Simulation summary

| Crystal | Symmetry | Method | Result |
|---|---|---|---|
| Ta₅Mo₅S₂ | Immm | r2SCAN+rVV10 | unit cell volume 426.0 Å³; number of formula units Z 2 |
| BaOs₂O₆ | P4/mmm | DFT-r2SCAN | unit cell volume 118.5 Å³; number of atoms in the cell 9 |
| SrAs₂O₆ | P6₃/mcm | DFT-PBEsol | unit cell volume (Z = 2) 224.2 Å³ |
| Sr₂LaNbO₆ | Fm3̄m | DFT-HSE06 | unit cell volume 631.6 Å³; number of formula units Z 4; volume per atom 15.79 Å³ |